Compound & Space group & System & Functional & Result \\
\hline
InAl4N5 & I-4 & - & DD-RSH-CAM with spin-orbit coupling & theoretical smallest vertical gap relative to the band gap E$_{g}$, both from DD-RSH-CAM 0.00 eV \\
BaZnSb$_{2}$ & I4/mmm & - & r²SCAN & G-modulus 25 GPa; elastic modulus 62 GPa \\
Mn$_{3}$Ni$_{2}$RhP$_{3}$ & Amm2 & - & r²SCAN & Ni-site V$_{zz}$ -1.69 ×10²¹ V/m²; asymmetry parameter of the electric field gradient at Ni 0.00; size of the Ni NMR quadrupolar coupling C$_{Q}$ 6.63 MHz; highest pure quadrupole resonance frequency of nickel 3.32 MHz; Rh-site V$_{zz}$ -1.85 ×10²¹ V/m²; asymmetry parameter of the electric field gradient at Rh 0.66 \\
SrHo$_{2}$S$_{4}$ & Pnma & at T = 300 K & r²SCAN & phonon frequency below which 50% of the heat is carried 42 1/cm; phonon frequency below which 90% of the heat is carried 104 1/cm \\
HfN(100) on top of Mg$_{2}$SiO$_{4}$(100) & - & - & r2SCAN+rVV10 & shortest interfacial contact distance 2.20 Å; potential step due to the interface dipole 0.762 eV \\
NaCaMoF$_{6}$ & P-31c & - & r2SCAN+U & atomic volume 14.5 Å³/atom \\
L21 TiMnRh$_{2}$ & - & - & r²SCAN & interband ε$_{2}$ at 3 eV 22; interband ε$_{2}$ at 5 eV 11 \\
KInSnCl4 & I4mm & - & r2SCAN+rVV10 & electron DOS mass m$_{de}$ 1.5 mₑ; effective density of states in the conduction band at 300 K 4.8e+19 cm⁻³; energy offset of the second conduction band from the first 0.00 eV; effective mass of holes 0.25 mₑ; density-of-states mass m$_{d}$* for holes 0.88 mₑ; 300 K effective density of valence-band states N$_{V}$ 2.1e+19 cm⁻³ \\